ScHfZrAl$_{3}$ in Imm2 was studied in r²SCAN, where its unit cell volume (Z = 4) equals 456.1 Å³ and its volume per atom equals 19.00 Å³.

PbS (lead(II) sulfide) in P6$_{3}$/mmc was studied in PBE, where its volume of the conventional unit cell (4 atoms) equals 134.5 Å³.

FrAu2CuTe2 in C2/m was studied in PBEsol, where its unit cell volume (12 atoms) equals 401.7 Å³ and its volume per atom equals 33.48 Å³.

Cu$_{2}$CdPbSTe$_{3}$ in Cm was studied in SevenNet-0 (machine-learned potential), where its unit cell volume equals 482.3 Å³ and its number of atoms in the cell equals 16.

Within WC, Heusler TaNi$_{2}$Al is found to have a cell volume V (16 atoms) of 208.5 Å³.

Ti$_{3}$VMoC$_{5}$ in Cm was studied in WC, where its cell volume (20 atoms) equals 195.5 Å³ and its volume per atom equals 9.773 Å³.

Within r²SCAN, Ca$_{3}$Ni$_{9}$Zn$_{4}$In$_{2}$ in Cmmm is found to have a cell volume V (Z = 2) of 559.8 Å³.

Within AM05, TaNbInC in P-6m2 is found to have a unit cell volume (Z = 2) of 122.9 Å³.

Within r²SCAN, SrNiSi$_{3}$ in I4mm is found to have a cell volume V of 170.1 Å³ and a number of atoms in the cell of 10.

Within r²SCAN+U, Sr$_{6}$Ca$_{2}$MnFe$_{7}$O$_{24}$ in Cmm2 is found to have a conventional cell volume of 897.6 Å³, a number of atoms in the cell of 80 and a volume per atom of 11.22 Å³.

Within r²SCAN, Pu$_{2}$Ni$_{2}$Sn in P4/mbm is found to have a unit cell volume of 198.3 Å³ and a number of formula units Z of 2.

InAl$_{2}$GaO$_{6}$ in R3 was studied in r²SCAN, where its volume of the conventional unit cell (hexagonal axes, 30 atoms) equals 289.6 Å³ and its volume per atom equals 9.654 Å³.

Within MACE-MPA-0 (machine-learned potential), C14 zirconium dialuminide is found to have a cell volume (12 atoms) of 212.3 Å³.

wurtzite InAs in P63mc was studied in PBEsol+D3(BJ), where its cell volume V (4 atoms) equals 108.8 Å³ and its volume per atom equals 27.21 Å³.

W$_{3}$Tc in Pm-3n was studied in revPBE, where its volume of the unit cell (8 atoms) equals 129.1 Å³.

KIO$_{3}$ (potassium iodate) in P2$_{1}$3 was studied in r²SCAN+rVV10, where its unit cell volume (20 atoms) equals 381.2 Å³.

Within r²SCAN+U, Hg$_{2}$Mn$_{3}$O$_{8}$ in C2/m is found to have a cell volume of 304.7 Å³, a number of atoms in the cell of 26 and a volume per atom of 11.72 Å³.

Within PBEsol, ScAlN$_{2}$ in P3m1 is found to have a volume of the unit cell of 49.06 Å³, a number of formula units Z of 1 and a volume per atom of 12.27 Å³.

Within r²SCAN, AgRhTe$_{4}$ in P2/m is found to have a unit cell volume of 162.8 Å³, a number of atoms in the cell of 6 and a volume per atom of 27.13 Å³.

Within EAM (force field), AlAg2Cu5 in C2/m is found to have a unit cell volume of 226.7 Å³, a number of formula units Z of 2 and a volume per atom of 14.17 Å³.

Ca$_{2}$ZnSn$_{2}$ in C2/m was studied in SG4, where its volume of the conventional unit cell (Z = 4) equals 514.8 Å³.

RbBaBi in Pnma was studied in r²SCAN, where its volume of the unit cell equals 576.6 Å³, its number of atoms in the cell equals 12 and its volume per atom equals 48.05 Å³.

Within r²SCAN+rVV10, InAlNbSe$_{5}$ in P-1 is found to have a cell volume (Z = 2) of 389.9 Å³.

Within r²SCAN, Cu$_{2}$SiTe$_{2}$Se in Cmc2$_{1}$ is found to have a cell volume of 579.6 Å³, a number of atoms in the cell of 24 and a volume per atom of 24.15 Å³.

Within r²SCAN, Sc2Pt4AlGe in Amm2 is found to have a cell volume of 264.0 Å³ and a number of atoms in the cell of 16.

YScBN$_{3}$ in Imm2 was studied in PET-OMat-S (machine-learned potential), where its unit cell volume equals 143.4 Å³, its number of atoms in the cell equals 12 and its volume per atom equals 11.95 Å³.

Within MACE-MPA-0 (machine-learned potential), SnSiGeO$_{6}$ in P1 is found to have a unit cell volume (9 atoms) of 137.4 Å³.

Rb$_{2}$Mg$_{2}$AsBi in P4mm was studied in HSE06, where its conventional cell volume equals 194.0 Å³ and its number of atoms in the cell equals 6.

Within optB88-vdW, Ba$_{4}$B$_{11}$O$_{20}$F in Cmc2$_{1}$ is found to have a cell volume of 1748 Å³ and a number of formula units Z of 4.

Within PET-OMat-S (machine-learned potential), Hf$_{3}$NbN$_{4}$ in R-3m is found to have a unit-cell volume (hexagonal axes, Z = 3) of 275.9 Å³ and a volume per atom of 11.50 Å³.

CePd2Sn2 in P2_1/m was studied in r²SCAN, where its unit cell volume (Z = 2) equals 224.9 Å³.

HfWFe$_{2}$ in P4/mmm was studied in PBEsol, where its volume of the conventional unit cell (4 atoms) equals 56.02 Å³.